First-principles data

r²SCAN+rVV10 predicts that Zn3PCl3 [Pm] has an energy above hull of 3 meV/atom, a cohesive energy of 2.79 eV/atom and a density of 3.37 g/cm³.

r²SCAN+rVV10 predicts that C5H5Cl2Ru [C2/c] has an energy above hull of 145 meV/atom, a cohesive energy of 4.73 eV/atom and a density of 2.55 g/cm³.